- Lu3Ga5O12 (garnet, Ia-3d, 160 atoms per cell): conventional cell volume (experimental) 1803 Å³, or 11.27 Å³ per atom